Simulation summary

When Ca3AgBi3 intermetallic (C2/m, No. 12) is calculated with r2SCAN+rVV10, the states at Fermi level with spin-orbit coupling is 0.14 per eV per atom. When Sr3AlSn3 intermetallic (C2/m, No. 12) is calculated with r²SCAN, the states at Fermi level with spin-orbit coupling is 0.25 per eV per atom.